r²SCAN gives La2SnSi2 (space group P4/mbm) a mean Bader charge (La) of 1.38 e, a mean Bader charge (Sn) of -0.52 e and a mean Bader charge (Si) of -1.12 e.